r²SCAN gives Ga$_9$Ag$_2$Sr$_3$ (space group Immm) a net magnetization of 0.00 Bohr magnetons per atom.
SevenNet-l3i5 (machine-learned potential) gives Lu4Co2NiZn (space group R-3m) a bulk modulus K of 97 GPa.
r2SCAN with HSE06 band edges gives Si on Be's site in BeSiP2 (space group I-42d) (in the growth that favours it most) (remark: further charges may be stable) an energy of formation for net charge +2 with the electron chemical potential at the VBM of -1.44 eV and an energy of formation for net charge +1 with the electron chemical potential at the VBM of 0.10 eV.
LAK predicts that NbTa2SiC4 (space group P3m1) has an atomic volume of 13.5 Å^3/atom.
r²SCAN gives SnZnMg$_6$ (space group P4/mmm) a Zn-site V$_{zz}$ of -0.82 ×10²¹ V/m², an EFG asymmetry parameter η at the Zn site of 0.00, a magnitude of C$_Q$(Zn) of 2.43 MHz, a highest zero-field quadrupole resonance frequency of the Zn nuclei of 0.729 MHz, a Sn-site V$_{zz}$ of 5.46 ×10²¹ V/m² and an EFG asymmetry parameter η at the Sn site of 0.00.
r2SCAN+rVV10 predicts that a tetragonal titanium trialuminide (112)/tetragonal zinc thiogallate (100) junction (remark: this method failed a lab check: work of separation) has a work of separation per unit area of 1.26 J/m^2.
r2SCAN+SOC predicts that UCoGa5 (space group P4/mmm) (+3% uniaxial strain along [001], other dimensions held) has a N(E) within ~0.2 eV of E$_F$ of 0.740 states/eV per atom, an E(ε) − E(0) of 9.809 meV/atom and a uniaxial stress (+ tensile, − compressive) of 5.934 GPa.
EV93 predicts that C6H12AgN2O8 (space group P-1) has a N(E) within ~0.4 eV of E$_F$ of 0.097 states/eV per atom.
r²SCAN gives Sr$_3$Li$_4$Si$_2$N$_6$ (space group C2/m) a B/G ratio of 1.47, a longitudinal wave velocity of 6.93 km/s, a shear-wave speed c$_s$ of 4.14 km/s, a mean acoustic wave velocity of 4.58 km/s, a Debye temperature (Θ$_D$) of 593 K and a theoretical minimum κ$_L$ of 1.6 W/mK.
G₀W₀@r2SCAN predicts that SiC (space group P6$_3$) has a theoretical smallest direct gap from G0W0 with spin-orbit coupling of 4.24 eV and a smallest vertical gap minus band gap by single-shot GW including spin-orbit effects of 0.52 eV.
r2SCAN + SOC gives holes in WO$_5$Se (space group Cc) a Seebeck coefficient S at T = 600 K and doping concentration 1e+18 cm⁻³ of 736 μV/K, a Seebeck coefficient S at T = 600 K and doping concentration 1e+19 cm⁻³ of 537 μV/K, a Seebeck coefficient S at T = 600 K and doping concentration 1e+20 cm⁻³ of 340 μV/K and a Seebeck coefficient S at T = 600 K and doping concentration 1e+21 cm⁻³ of 148 μV/K.
r²SCAN gives ordered TiGe$_{0.5}$Si$_{1.5}$ (space group Pmmn) (T = 600 K) (remark: metallic, and in good metals electrons carry most of the heat; by r2SCAN, their part is 38 W/(m K) at 300 K; the lattice part leaves out scattering by electrons, so may be too high) a κ$_{ph}$ of 9.4 W/mK, an isotopically pure lattice thermal conductivity of 9.8 W/mK, a lattice thermal conductivity at a grain size of 100 nm of 7.3 W/mK, a thermal diffusivity α (lattice only) of 3.4 mm²/s, a constant-volume volumetric heat capacity ρc_v of 2.73 MJ/(m³ K) and an anharmonic phonon linewidth as a percentage of phonon frequency (weighted by heat capacity) of 1.4.